r²SCAN+rVV10 predicts that YCuS2 (R-3m, no. 166) has a conduction-band effective mass of 0.74 m_0. N12 gives MnRu3Al2 (P4/mmm, no. 123) (remark: not the ground state) a density of states within about 0.2 eV of the Fermi energy of 0.656 states/eV per atom, a spin polarisation in the vicinity of the Fermi level of 26.34 %, a max. atomic spin moment ms of 2.331 μ_B and a M_orb for the most magnetic atomic species of 0.031 μ_B. r2SCAN predicts that Ni_Rh (13-fold site) in MoRh3Al2 (P4/mmm, no. 123) (1 in 12) has a density of states within about 0.4 eV of the Fermi energy of 0.408 states/eV per atom. r2SCAN gives Nb14MoAl (P4/mmm) a formation energy per atom of -0.05 eV per atom. r2SCAN gives YSi3N5 (P2_12_12_1, no. 19) a first-neighbor distance r(Si–N) of 1.67 Å and a first-neighbor distance r(Y–N) of 2.30 Å. GW (G0W0@r²SCAN) predicts that alpha-Bi2O2(SeO3) has a calculated lowest direct bandgap of 4.60 eV, a quasiparticle weight at the valence band maximum of 0.77, a renormalisation factor Z at the conduction-band minimum of 0.82, a calculated band gap in the presence of spin-orbit coupling of 4.23 eV and a calculated minimum direct band gap with spin-orbit coupling of 4.31 eV. HSE06 gives Zr_Lu in Lu4Hf3O12 (P-1, no. 2) (site 2i at 0.39 0.7 0.87) (remark: further charges may be stable) a (-1/+1) charge transition level above the VBM of 5.34 eV, a (-1/+1) charge transition level below the CBM of 0.85 eV, a (-3/-1) charge transition level above the VBM of 5.65 eV and a (-3/-1) charge transition level below the CBM of 0.55 eV. HSE06 gives In_Cd in ordered Hg0.25Cd0.75Se (P-43m, no. 215) a (0/+1) charge transition level above the VBM of 1.07 eV and a (0/+1) charge transition level below the CBM of 0.00 eV.